Simulation summary

- VMnO4 (space group Pmn21): WC (remark: another spin order may be lower) magnetic moment per formula unit 3.99 μB
- lanthanum monobromide (space group P-3m1): vdW-DF-cx (remark: the magnetic order is undecided) magnetic moment 0.87 μB/formula unit
- Heusler Co2FeGe: DFT (LDA) net moment m per formula unit 5.33 Bohr magnetons
- Ni3SnSe2S2 (space group C2): DFT (r2SCAN) magnetic moment 0.00 μB/formula unit
- Ti2Ni (space group I4/mmm): DFT (r2SCAN) net moment 0.00 μB/formula unit
- A-site-ordered perovskite Ru4Cu3LaO12: DFT (r2SCAN) magnetic moment 4.0 μB per formula unit
- Hf5Sn2S12 (space group C2/m): DFT (PBE) magnetic moment 0.00 μB/formula unit
- Au2Cs3 (space group Pnma): DFT (r2SCAN) total magnetic moment per formula unit 0.00 μB
- chromium phosphate (space group Imma): r2SCAN+U net magnetic moment 0.00 μB/formula unit
- Rh3Lu2Ge (space group P63/mmc): DFT (r2SCAN) total magnetic moment 0.00 μB per formula unit
- In5Sr (space group P6/mmm): DFT (r2SCAN) net magnetic moment 0.00 μB/formula unit
- BiSrO2I (space group I4mm): hybrid DFT (HSE06) magnetic moment 0.00 μB/formula unit